{"formula": "ThGaBi", "sg": "Cmcm", "xc": "r2SCAN+rVV10", "magnetic moment [μB/atom]": 0.00}